Formula & Space group & System & Functional & Remark & Result \\
\hline
La₂Si₂O₇ & P1, #1 & substitutional C on the O site, Wyckoff position 1a (0.56, 0.63, 0.11) & DFT-HSE06 & - & trap level Et − Ev (4+/2+) 1.25 eV; trap depth Ec − Et (4+/2+) 4.91 eV; trap level Et − Ev (2+/+) 2.78 eV; trap depth Ec − Et (2+/+) 3.38 eV; trap level Et − Ev (-/2-) 3.82 eV; trap depth Ec − Et (-/2-) 2.34 eV \\
NaF (100)/AgYTe₂ (001) & - & - & r2SCAN+rVV10 & - & interface separation energy 0.420 J/m²; smallest cross-interface atomic separation 2.21 Å; potential step due to the interface dipole -2.02 eV \\
Y3PdCu2 & P4/mmm & - & HSE12 & - & volume per atom 21.5 Å^3/atom \\
Mg₂HfRh₄Sn & P4/mmm, #123 & - & DFT-r2SCAN & - & reflectivity for light of wavelength 450 nm 48 %; reflectivity for light of wavelength 550 nm 52 %; reflectivity for light of wavelength 633 nm 52 %; reflectivity for light of wavelength 650 nm 52 % \\
C₁₂H₂₂O₂ & P2₁, #4 & - & r2SCAN+rVV10 shifted to the HSE06 gap & - & long-wavelength refractive index 1.60; high-frequency dielectric constant 2.56; refractive index at a wavelength of 589 nm 1.62; zero-frequency electronic birefringence Δn(0) 0.041; Δn at 589 nm 0.046; Abbe value 55 \\
BaAu10Al2 & Fmmm & - & DFT-r2SCAN & - & bare plasma frequency ωpl 4.25 eV; vF,rms 7.61 ×10⁵ m/s; resistivity–mean free path product (ρλ) 22.1 ×10⁻¹⁶ Ω m²; minimum plasma frequency 3.85 eV; maximum plasma frequency 4.49 eV; resistivity–mean free path product along the best axis 19.1 ×10⁻¹⁶ Ω m² \\
Y₂ScN₃ & P-3m1, #164 & missing N atom, 2d site at (1/3, 2/3, 0.85) & r2SCAN with HSE06 band edges & further charges may be stable; Its formation energy is below zero at every Fermi level, so either the crystal takes up this defect in bulk, or a competing phase that would limit it isn't listed & unpaired electron number in the q = +3 state 0.00; unpaired electron number in the q = +2 state 1 \\
FeSnF4 & P-1 & - & r2SCAN+U shifted to the HSE06 gap & - & energy at which direct absorption first reaches 1 per micrometre 3.51 eV; theoretical absorption onset relative to the band gap 0.49 eV; energy at which direct absorption first reaches 10 per micrometre 4.83 eV; α at 589 nm (direct transitions only) 0.00 per μm; ideal solar conversion efficiency of a 0.5 micron thick PV cell without phonon-assisted absorption 1.1 % \\
BaAg2InGa & Imm2 & - & DFT-r2SCAN & - & ρλ product along the least favorable axis 22.4 ×10⁻¹⁶ Ω m² \\
Na2CaZnBi2 & Pmc21 & - & r2SCAN+rVV10 & - & electronic density of states at the Fermi level N(EF) 0.003 per eV per atom \\
ScNi₂Si₂ & I4/mmm, #139 & - & DFT-r2SCAN & - & real dielectric function ε1(633 nm) -0.84; absorptive part ε2 of the complex permittivity for 633 nm light 9.8 \\
RbHgAuS₂ & Cmme, #67 & - & WC & doubtful: it includes the strain energy of another functional's geometry & formation energy -0.50 eV/atom \\
Sr₂SbCl(0001) surface & R-3m, #166 & - & DFT-r2SCAN & may be polar & surface energy γ 0.55 J/m² \\
Be(H₂PO₂)₂ & P4₁2₁2, #92 & - & r2SCAN+rVV10 & - & 11 component of the elastic stiffness tensor in Voigt notation 38.7 GPa; 12 component of the elastic stiffness tensor in Voigt notation 25.7 GPa; 13 component of the elastic stiffness tensor in Voigt notation 17.5 GPa; 33 component of the elastic stiffness tensor in Voigt notation 25.0 GPa; 44 component of the elastic stiffness tensor in Voigt notation 14.4 GPa; 66 component of the elastic stiffness tensor in Voigt notation 9.2 GPa \\
CuTcO₄Br & P-1, #2 & - & DFT-r2SCAN & - & hole mass 9° off the a-axis 4.8 m0; hole mass 17° off [111] 8.3 m0; hole mass 7° off [01−1] 24 m0 \\
Ga(IO₃)₃ & P6₃, #173 & - & r2SCAN shifted to the HSE06 gap & - & RI at 589 nm (polarization ⊥ c) 2.10; nc(589 nm) 1.95 \\
V₂SiO₆ & Pnma, #62 & - & r2SCAN+U & - & maximum local magnetic moment 0.75 μB; saturation magnetization 0.00 T; energy change from FM to the most stable non-FM ordering -16 meV per magnetic atom \\
BiInS₂ & C2/c, #15 & p-type transport & r2SCAN+SOC & The undoped crystal's own electrons and holes change the coefficient by 10 μV/K or more up to 10²¹ per cm³ at 300 K, up to 10²¹ at 600 K and up to 10²¹ at 900 K, and the second set's often at heavier doping and lower temperature too. Those values, of which some even have their sign reversed, hang on the overlap, and on giving electrons and holes the same relaxation time. r2SCAN can close a real gap. HSE06 gives these bands no gap & thermopower at room temperature for a doping level of 1e+20 cm⁻³ -1 uV/K \\
AuSn₆Se₃S₂ & C2/m, #12 & - & r2SCAN+rVV10 & - & interband part of Im ε(ω) at a photon energy of 0.5 eV 54; interband part of Im ε(ω) at a photon energy of 0.75 eV 47; interband part of Im ε(ω) at a photon energy of 1 eV 42; interband part of Im ε(ω) at a photon energy of 1.25 eV 32; interband part of Im ε(ω) at a photon energy of 1.5 eV 27; interband part of Im ε(ω) at a photon energy of 2 eV 23 \\
rutile MoO₂ & P4₂/mnm, #136 & - & r2SCAN+U & - & 11 component of the elastic stiffness tensor in Voigt notation 295 GPa; 12 component of the elastic stiffness tensor in Voigt notation 221 GPa; 13 component of the elastic stiffness tensor in Voigt notation 180 GPa; 33 component of the elastic stiffness tensor in Voigt notation 481 GPa; 44 component of the elastic stiffness tensor in Voigt notation 96.9 GPa; 66 component of the elastic stiffness tensor in Voigt notation 226 GPa \\
KNiF₅ & P2₁2₁2₁, #19 & temperature: 300 & Boltzmann equation in r2SCAN & - & mean phonon thermal conductivity at room temperature calculated with the r2SCAN functional 0.87 W/(m·K); lattice contribution to the thermal conductivity along the least conducting axis at room temperature, calculated by solving the BTE with the r²SCAN functional 0.70 W/(m·K); anisotropy factor κ_lat(max)/κ_lat(min) at room temperature from the BTE with the r2SCAN meta-GGA 1.70; mean relative phonon linewidth at room temperature (BTE, r2SCAN) 3.80 %; wave-like tunneling fraction of the lattice thermal conductivity at room temperature from the Boltzmann transport equation with r2SCAN 27.00 % \\
GaAlN2 & Pmc21 & O on N's site, site 2b at 0.5 0.34 0.87, in the growth that favours it most & r2SCAN with HSE06 band edges & further charges may be stable & charge-state +1 formation energy (EF at the VB maximum) -1.86 eV; charge-state -1 formation energy (EF at the VB maximum) 6.57 eV \\
SrZrP₂(10-14) surface & R-3m, #166 & P-terminated, with SrZr beneath & DFT-r2SCAN & - & work function 3.80 eV \\
NiPt₃O₈ & P-3m1, #164 & (0001) biaxial strain, ε = +1.5% & TASK & - & reciprocal of the direction-averaged inverse hole effective mass 2.487 m0 \\